DFT results

[r2SCAN] WAlGe (P3212): nearest-neighbour bond length d(Al–Ge) = 2.61 angstrom, nearest-neighbour bond length d(W–Ge) = 2.63 angstrom
[r2SCAN] Zr3Cu4Si2 (P-62m, #189): nearest-neighbour bond length d(Cu–Si) = 2.43 angstrom, closest Cu–Cu contact distance = 2.53 angstrom, nearest-neighbour bond length d(Zr–Cu) = 2.60 angstrom
[r2SCAN] L12 Mn3Rh: closest Mn–Mn contact distance = 2.71 angstrom, nearest-neighbour bond length d(Mn–Rh) = 2.71 angstrom
[r2SCAN] Zn2Ta2O7 (C2/m, #12): nearest-neighbour bond length d(Ta–O) = 1.83 angstrom, nearest-neighbour bond length d(Zn–O) = 1.94 angstrom
[r2SCAN] Cu3Zn(P2O7)2 (P21/c, #14): nearest-neighbour bond length d(P–O) = 1.49 angstrom, nearest-neighbour bond length d(Zn–O) = 1.85 angstrom, nearest-neighbour bond length d(Cu–O) = 1.92 angstrom
[r2SCAN] Zr2Co2Ir2ZnIn (P-4m2, #115): nearest-neighbour bond length d(Co–Zn) = 2.70 angstrom, nearest-neighbour bond length d(Zr–Co) = 2.70 angstrom, nearest-neighbour bond length d(Zr–Ir) = 2.71 angstrom, nearest-neighbour bond length d(Ir–In) = 2.76 angstrom
[r2SCAN+rVV10] Y2SiTe (R3m, #160): nearest-neighbour bond length d(Y–Si) = 2.86 angstrom, nearest-neighbour bond length d(Y–Te) = 3.17 angstrom
[r2SCAN] La(SO4)Br (C2/m): nearest-neighbour bond length d(S–O) = 1.45 angstrom, nearest-neighbour bond length d(La–O) = 2.46 angstrom, nearest-neighbour bond length d(La–Br) = 2.96 angstrom
[r2SCAN] Tm2Co3Si5 (C2/c, #15): nearest-neighbour bond length d(Co–Si) = 2.23 angstrom, nearest-neighbour bond length d(Tm–Si) = 2.82 angstrom
[r2SCAN] LaAuGa6 (P4/mmm, #123): closest Ga–Ga contact distance = 2.43 angstrom, nearest-neighbour bond length d(Au–Ga) = 2.64 angstrom, nearest-neighbour bond length d(La–Ga) = 3.37 angstrom
[r2SCAN] Ba2GeO4 (P21/c, #14): nearest-neighbour bond length d(Ge–O) = 1.75 angstrom, nearest-neighbour bond length d(Ba–O) = 2.55 angstrom
[r2SCAN] Ag2CdPdF6 (C2/m, #12): nearest-neighbour bond length d(Pd–F) = 1.96 angstrom, nearest-neighbour bond length d(Cd–F) = 2.15 angstrom, nearest-neighbour bond length d(Ag–F) = 2.27 angstrom